Calculated properties

- tetragonal Zr₃Pd₂Al [P4/mmm, tetragonal]: DFT-PBEsol volume of the conventional unit cell 107.7 Å³, number of formula units Z 1, volume per atom 17.95 Å³
- orthorhombic Ca₂PdZn₅ [Cmcm, orthorhombic]: DFT (r2SCAN) volume of the conventional unit cell 616.6 Å³, number of formula units Z 4
- monoclinic Au₈Zn₂Sn [C2/m, monoclinic]: DFT (r2SCAN) volume of the conventional unit cell 387.2 Å³, number of atoms in the cell 22
- tetragonal La₂FeN₂ [I4/mmm, tetragonal]: DFT (r2SCAN) volume of the conventional unit cell 176.1 Å³, number of atoms in the cell 10
- monoclinic C₇H₉N₃O [P2₁/c, monoclinic]: r2SCAN+rVV10 volume of the conventional unit cell 691.2 Å³, number of atoms in the cell 80
- orthorhombic NaCuSnTe₂ [Pnma, orthorhombic]: DFT (r2SCAN) volume of the conventional unit cell 564.4 Å³, number of atoms in the cell 20
- CsAgPbF6 [P312]: AM05 volume of the conventional unit cell (Z = 1) 206.7 Å³
- tetragonal MgSnO₂ [I4mm, tetragonal]: vdW-DF3-opt2 volume of the conventional unit cell (Z = 2) 137.7 Å³, volume per atom 17.21 Å³
- rhombohedral Hf₃Mo₂C₂N₃ [R3m, rhombohedral]: SevenNet-l3i5 (machine-learned potential) volume of the conventional unit cell (hexagonal axes, Z = 3) 340.7 Å³
- tetragonal ordered Hf₀.₂₅Zr₀.₇₅O₂ [I4̄2m, tetragonal]: SevenNet-l3i5+D3(BJ) (machine-learned potential) volume of the conventional unit cell (24 atoms) 273.2 Å³
- cubic CuAg₃ [Pm3̄m, cubic]: r2SCAN+D3(BJ)-ATM volume of the conventional unit cell (4 atoms) 62.89 Å³
- LiRhSe2 [R-3m]: DFT (LDA) volume of the conventional unit cell (hexagonal axes, 12 atoms) 211.4 Å³
- orthorhombic Fe₂CoNi [Pmmm, orthorhombic]: SevenNet-l3i5 (machine-learned potential) volume of the conventional unit cell 45.72 Å³, number of formula units Z 1
- orthorhombic NaB₆C [Amm2, orthorhombic]: DFT (r2SCAN) volume of the conventional unit cell (32 atoms) 256.7 Å³
- trigonal PdAlTe₂ [P3̄m1, trigonal]: r2SCAN+rVV10 volume of the conventional unit cell 219.1 Å³, number of formula units Z 2
- monoclinic RbLi₂Bi₃Se₆ [C2/m, monoclinic]: r2SCAN+rVV10 volume of the conventional unit cell (Z = 4) 1385 Å³
- Sc3SnTe2 [Immm]: DFT (r2SCAN) volume of the conventional unit cell 307.5 Å³, number of atoms in the cell 12, volume per atom 25.62 Å³
- hexagonal Fe₃PbSb₂ [P6̄m2, hexagonal]: MACE-MPA-0 (machine-learned potential) volume of the conventional unit cell 115.3 Å³, number of atoms in the cell 6
- rock salt TmAs [Fm3̄m, cubic]: BEEF-vdW volume of the conventional unit cell (Z = 4) 190.7 Å³
- orthorhombic CaAl₂ThO₆ [Pmc2₁, orthorhombic]: DFT (r2SCAN) volume of the conventional unit cell (20 atoms) 211.0 Å³
- NbV4W [F-43m]: MACE-MPA-0 (machine-learned potential) volume of the conventional unit cell (Z = 4) 355.5 Å³
- tetragonal Na₂TlPS₄ [I4̄2m, tetragonal]: BEEF-vdW volume of the conventional unit cell 417.6 Å³, number of atoms in the cell 16, volume per atom 26.10 Å³
- Rb3Sr [Pm-3m]: optB88-vdW volume of the conventional unit cell (4 atoms) 313.8 Å³, volume per atom 78.46 Å³
- dolomite-type MgCdC₂O₆: DFT-PBEsol volume of the conventional unit cell (hexagonal axes) 308.9 Å³, number of formula units Z 3, volume per atom 10.30 Å³